HSE06 + SOC predicts that anti-Ruddlesden–Popper Ca<sub>4</sub>Bi<sub>2</sub>O has an intrinsic carrier density at 600 K of 3.3e+15 per cm³ and an intrinsic carrier density at 900 K of 1.2e+17 per cm³.
DFT-r2SCAN gives CsMg3CdP3 (Pmm2) a volume per atom of 25.4 A^3/atom.
DFT-r2SCAN gives SrCaAgAu (Amm2) a PDOS(E<sub>F</sub>) of strontium 4d orbitals per eV per atom of Sr of 0.78, a PDOS(E<sub>F</sub>) of calcium 3d orbitals per eV per atom of Ca of 0.53, a PDOS(E<sub>F</sub>) of silver 4d orbitals per eV per atom of Ag of 0.031 and a PDOS(E<sub>F</sub>) of gold 5d orbitals per eV per atom of Au of 0.044.
r²SCAN+rVV10 shifted to the HSE06 gap predicts that In2SeS (P3m1) has a refractive index extrapolated to infinite wavelength of 2.62, a high-frequency dielectric constant of 6.85, an optical constant n at 589 nm of 3.30, a long-wavelength Δn of 0.096, a birefringence (λ = 589 nm) of 0.018 and a photon energy hν at the 1 per micron onset of direct absorption of 2.11 eV.
r²SCAN+U gives Ba<sub>4</sub>NiO<sub>6</sub> (R-3c) a maximum phonon wavenumber of 507 cm^-1, a highest longitudinal-optic mode frequency at the Brillouin zone centre of 505 cm^-1, a phonon band centre of 251 cm^-1, an equivalent Debye temperature for the first phonon frequency moment of 481 K, a largest phonon band gap of 10 cm^-1 and a zero-point energy correction of 46.7 meV/atom.
DFT-r2SCAN predicts that Sc<sub>2</sub>Pt<sub>3</sub>Si<sub>2</sub> (Pbam) has a DOS at the Fermi level of 0.17 per eV per atom.
DFT-r2SCAN predicts that CaLaGa3OS6 (P21) has a position of the strongest Raman peak of 321 cm^-1, an area percentage of the strongest Raman peak of 20, a Raman efficiency of the strongest peak of 330 ×10⁻⁹ per cm per sr, a total Raman scattering efficiency S of 1700 ×10⁻⁹ per cm per sr and a mean ε<sub>∞</sub> of 5.08.
r²SCAN+rVV10 predicts that cadmium selenide (110) [F-43m] with an InGaSb<sub>2</sub> (112) [P-4m2] [zincblende (110)] overlayer, fit 2 has a work of separation (WoS) of 1.03 J/m2, a distance between the closest film and substrate atoms of 2.50 Å and an interfacial dipole step Δ<sub>dip</sub> of -0.29 eV.
r²SCAN+rVV10 shifted to the HSE06 gap predicts that Ba<sub>2</sub>LaGaSe<sub>5</sub> (Cmc2<sub>1</sub>) has an index of refraction for a-polarized light (589 nm) of 2.70, a refractive index n along [010] at λ = 589 nm of 2.57 and a refractive index at 589 nm for light polarized along c of 2.72.
DFT-r2SCAN gives RaPtO<sub>3</sub> (P6<sub>3</sub>mc) an effective mass of holes in the a–b plane of 13 m_0 and a hole effective mass along the c axis of 1.3 m_0.
DFT-PBEsol gives a (010) slab of CoNi<sub>7</sub>Si<sub>8</sub> (P-1) (spin-restricted) a γ<sub>surf</sub> of 2.15 J/m2.
r²SCAN+rVV10 gives I-43d Cu15Si4(100) on I4/mmm Ba2SnO4(001) a shortest nearest-neighbor distance across the interface of 1.71 Å and an interface dipole (ID) of 3.60 eV.
DFT-PBEsol predicts that Ra<sub>2</sub>SrBr<sub>6</sub> (P-62m) has a directionally averaged hole effective mass (harmonic mean) of 0.805 m_0, a G<sub>Hill</sub> of 14.13 GPa, a VRH Young's modulus of 37.02 GPa, a C11 of 52.16 GPa and a C12 of 27.13 GPa.
DFT-r2SCAN predicts that K<sub>2</sub>SrCu(NO<sub>2</sub>)<sub>6</sub> (Fmmm) has a VB1–VB2 splitting in the spin channel of the VBM of 0.22 eV.
DFT-r2SCAN predicts that SrCaIr<sub>2</sub>N<sub>2</sub> (P-4m2) has a nearest-neighbour bond length d(Ir–N) of 1.87 Å, a nearest-neighbour bond length d(Ca–N) of 2.56 Å and a nearest-neighbour bond length d(Sr–N) of 2.75 Å.
DFT (LDA) gives Ag2CdSnSe4 (I-4) (remark: doubtful: it includes the strain energy of another functional's geometry) a total-energy difference E − E(ordered I-42m) of -6.191 meV/atom.